Simulation summary

crystal	symmetry	method	result
Pb2MoWO8	I-4	PET-MAD-S 1.6 (machine-learned potential)	bulk modulus K 72 GPa
CsRbY2S4	P-6m2	r²SCAN+rVV10	V_zz(Cs) -18.4 ×10²¹ V/m²; Cs-site field-gradient asymmetry parameter 0.00; magnitude of C_Q(Cs) 1.53 MHz; position of the highest-frequency peak in the cesium NQR spectrum 0.327 MHz; V_zz(Rb) -7.22 ×10²¹ V/m²; Rb-site field-gradient asymmetry parameter 0.00